First-principles data

cubic Heusler LuPt2In / DFT (PBE) / volume of the unit cell 305.6 Å³ / number of formula units Z 4 / volume per atom 19.10 Å³
CeCdPO (R-3m) / MACE-MPA-0 (machine-learned potential) / unit-cell volume (hexagonal axes) 474.2 Å³ / number of atoms in the cell 24 / volume per atom 19.76 Å³
cubic silicon hexaboride / RPBE / conventional cell volume (7 atoms) 71.82 Å³ / volume per atom 10.26 Å³
orthorhombic Rb2CuBr3 (Pnma, No. 62) / r2SCAN+rVV10 / unit-cell volume (24 atoms) 761.5 Å³
cubic Ga4As3P (P-43m, No. 215) / DFT (PBE) / conventional cell volume 183.8 Å³ / number of formula units Z 1 / volume per atom 22.97 Å³
MnNi6Be3Si2 (P4/nmm) / r2SCAN meta-GGA / unit cell volume (Z = 2) 240.0 Å³
tetragonal Sn4As2P (I-42m, No. 121) / r2SCAN+rVV10 / volume of the unit cell 386.0 Å³ / number of formula units Z 2
trigonal ZnBi2O6 (P-31m, No. 162) / DFT (PBEsol) / cell volume 114.9 Å³ / number of atoms in the cell 9 / volume per atom 12.77 Å³
monoclinic FeV2S6 (C2/m, No. 12) / r2SCAN+D3(BJ) / unit cell volume (18 atoms) 304.1 Å³ / volume per atom 16.89 Å³
monoclinic Sn2Ge3Se2Te2S (Cm, No. 8) / SevenNet-l3i5 (machine-learned potential) / unit cell volume 549.9 Å³ / number of formula units Z 2
CoFe4 (Fmmm) / PET-OMat-S (machine-learned potential) / conventional cell volume (Z = 4) 229.0 Å³
monoclinic V3Nb2Cr2 (C2/m, No. 12) / HSE06 hybrid DFT / cell volume 194.2 Å³ / number of formula units Z 2
cubic calcium chloride (Fm-3m, No. 225) / revPBE / unit cell volume 321.4 Å³ / number of formula units Z 4 / volume per atom 26.79 Å³
rhombohedral LaNi2Si (R-3m, No. 166) / DFT (PBE) / volume of the conventional unit cell (hexagonal axes, 12 atoms) 213.7 Å³ / volume per atom 17.81 Å³
KUVO6 (P21/c) / r2SCAN meta-GGA / unit cell volume 573.1 Å³ / number of atoms in the cell 36
Ti3PdO (I4/mcm) / r2SCAN meta-GGA / unit-cell volume (Z = 4) 273.2 Å³ / volume per atom 13.66 Å³
OsZn2H6 (Fm-3m) / r2SCAN meta-GGA / conventional cell volume 275.4 Å³ / number of atoms in the cell 36
rhombohedral MgMnO3 (R-3, No. 148) / r2SCAN+U / volume of the conventional unit cell (hexagonal axes) 290.1 Å³ / number of atoms in the cell 30
hexagonal Cs2Zn2BiP (P-6m2, No. 187) / r2SCAN meta-GGA / unit cell volume (Z = 1) 204.3 Å³
CaAs2S4 (P1) / r2SCAN+rVV10 / unit-cell volume 164.6 Å³ / number of atoms in the cell 7
Ti4Ta2Ga3C4 (P-6m2) / r2SCAN meta-GGA / volume of the conventional unit cell 173.7 Å³ / number of atoms in the cell 13 / volume per atom 13.36 Å³
AgCdF4 (C2/m) / r2SCAN meta-GGA / cell volume (Z = 2) 160.9 Å³ / volume per atom 13.41 Å³
orthorhombic Sc5SbAs4 (Immm, No. 71) / DFT-LDA / unit cell volume (20 atoms) 402.9 Å³ / volume per atom 20.14 Å³
hexagonal HoNiIn (P-62m, No. 189) / r2SCAN meta-GGA / unit cell volume 176.3 Å³ / number of atoms in the cell 9
Ni2Cu4In7Sn (Pm) / MACE-MPA-0 (machine-learned potential) / unit cell volume (Z = 1) 280.7 Å³
monoclinic Zr3SSe5 (Cm, No. 8) / r2SCAN+D3(BJ) / volume of the conventional unit cell (18 atoms) 451.9 Å³ / volume per atom 25.10 Å³
orthorhombic CsCu2VSe4 (Ama2, No. 40) / r2SCAN meta-GGA / conventional cell volume (32 atoms) 861.8 Å³ / volume per atom 26.93 Å³
tetragonal LaCo2B2 (I4/mmm, No. 139) / SevenNet-0 (machine-learned potential) / cell volume V (Z = 2) 132.3 Å³
Sr2ScSbO6 (Fm-3m) / DFT (PBEsol) / cell volume V (40 atoms) 521.0 Å³
Zr2GeBiTe2 (P-4m2) / DFT-LDA / cell volume V 136.3 Å³ / number of atoms in the cell 6 / volume per atom 22.72 Å³
La2PtBiSb (P3m1) / r2SCAN+D4 / cell volume V (5 atoms) 150.5 Å³
tetragonal SrPdSi3 (I4mm, No. 107) / r2SCAN+SOC / cell volume 186.1 Å³ / number of atoms in the cell 10 / volume per atom 18.61 Å³